Simulation summary

When monoclinic CdMgTe₂ [Cm, #8] is calculated with HSE06 hybrid DFT, the volume of the conventional unit cell is 1105 Å³ and the number of atoms in the cell is 32.

When monoclinic Ti₂LaCsO₆ [C2/m, #12] is calculated with HSE06 hybrid DFT, the unit-cell volume is 348.1 Å³ and the number of atoms in the cell is 20.

When monoclinic V₂KO₄ [C2/m, #12] is calculated with DFT (PBE), the unit cell volume is 189.4 Å³, the number of formula units Z is 2 and the volume per atom is 13.53 Å³.

When orthorhombic CuCoMg [Imma, #74] is calculated with r2SCAN meta-GGA, the unit cell volume is 165.0 Å³ and the number of atoms in the cell is 12.

We ran PET-MAD-S 1.6+D3(BJ) (machine-learned potential) on Kr [Fm-3m] and found that its conventional cell volume (4 atoms) is 188.6 Å³.

When delafossite PdCoO₂ [R3̄m, #166] is calculated with r2SCAN meta-GGA, the cell volume (hexagonal axes) is 122.8 Å³, the number of formula units Z is 3 and the volume per atom is 10.23 Å³.

We ran r2SCAN meta-GGA on triclinic GaZn₈Ge₇N₁₆ [P1, #1] and found that its unit cell volume (Z = 1) is 364.2 Å³ and its volume per atom is 11.38 Å³.

When tetragonal AlMnCo₂ [P4/mmm, #123] is calculated with HSE12s (remark: doubtful), the volume of the unit cell (4 atoms) is 57.56 Å³.

We ran PET-OMat-S (machine-learned potential) on tetragonal SnGe₃ [I4̄2d, #122] and found that its volume of the unit cell is 430.0 Å³ and its number of atoms in the cell is 16.

When cubic Al₄ZnMgO₈ [F4̄3m, #216] is calculated with DFT (PBEsol), the unit cell volume (56 atoms) is 531.7 Å³ and the volume per atom is 9.495 Å³.

When hexagonal FeTb₆Sb₂ [P6̄2m, #189] is calculated with r2SCAN+rVV10, the unit cell volume is 242.7 Å³ and the number of atoms in the cell is 9.

When NaCs₂SbCl₆ double perovskite is calculated with r2SCAN+rVV10, the unit cell volume (40 atoms) is 1217 Å³.

We ran DFT (PBEsol) on Heusler FeRu₂Si and found that its cell volume V (16 atoms) is 200.9 Å³.

When Zr2NbSb [P4/mmm] is calculated with r2SCAN meta-GGA, the cell volume is 84.52 Å³ and the number of formula units Z is 1.

We ran PET-OMat-S (machine-learned potential) on tetragonal Ni₂MoSi₂ [P4/mbm, #127] and found that its unit-cell volume is 121.4 Å³ and its number of atoms in the cell is 10.

We ran DFT (PBE) on orthorhombic KNa₂S₃ [Amm2, #38] and found that its unit-cell volume (24 atoms) is 620.9 Å³.

We ran DFT (PBE) on monoclinic AlGaCu₂O₄ [C2/m, #12] and found that its unit cell volume is 173.1 Å³ and its number of atoms in the cell is 16.

We ran DFT (PBEsol) on monoclinic Zn₅S₃Te₂ [C2, #5] and found that its cell volume is 446.9 Å³, its number of atoms in the cell is 20 and its volume per atom is 22.34 Å³.

We ran DFT (PBE) on hexagonal Li₂La [P6/mmm, #191] and found that its volume of the unit cell (Z = 1) is 80.24 Å³ and its volume per atom is 26.75 Å³.

We ran AM05 on tetragonal Ge₃Si [P4̄m2, #115] and found that its volume of the unit cell is 89.30 Å³ and its number of formula units Z is 1.

We ran SCAN on Sr2CaMoO6 [Fm-3m] and found that its cell volume is 560.0 Å³, its number of formula units Z is 4 and its volume per atom is 14.00 Å³.

When CoN [F-43m] is calculated with DFT-LDA, the volume of the unit cell (8 atoms) is 72.68 Å³.

We ran r2SCAN meta-GGA on orthorhombic LaO [Fddd, #70] and found that its unit-cell volume is 811.7 Å³, its number of formula units Z is 16 and its volume per atom is 25.37 Å³.

We ran PET-OMAD-S (machine-learned potential) on orthorhombic Nb₃CN₂ [Immm, #71] and found that its cell volume (Z = 2) is 129.0 Å³ and its volume per atom is 10.75 Å³.

We ran vdW-DF2 on InBNP [C2/m] and found that its volume of the unit cell is 278.6 Å³ and its number of formula units Z is 4.

When triclinic TiGaBiS₅ [P1̄, #2] is calculated with r2SCAN+rVV10, the unit-cell volume (64 atoms) is 1454 Å³.

When rhombohedral Os₃Fe₉Mn₄Nb₄Ge₄ [R3, #146] is calculated with r2SCAN+rVV10, the unit cell volume (hexagonal axes, 72 atoms) is 992.2 Å³ and the volume per atom is 13.78 Å³.

When MgO is calculated with PET-MAD-S 1.6 (machine-learned potential), the cell volume V (Z = 4) is 74.23 Å³.

We ran r2SCAN+U on Sr4MnSn3O12 [Im-3m] and found that its unit-cell volume (Z = 2) is 511.2 Å³ and its volume per atom is 12.78 Å³.

We ran PET-OMAD-S+D3(BJ) (machine-learned potential) on orthorhombic Mg₂CdSe₂Te [Cmc2₁, #36] and found that its cell volume is 667.3 Å³ and its number of atoms in the cell is 24.

We ran rVV10 on monoclinic Sn₃V₂S₁₀ [C2/m, #12] and found that its unit cell volume (Z = 2) is 658.4 Å³ and its volume per atom is 21.95 Å³.

When monoclinic Nb₂K₃AsSe₁₁ [Cc, #9] is calculated with revTPSS, the conventional cell volume (Z = 4) is 1947 Å³ and the volume per atom is 28.63 Å³.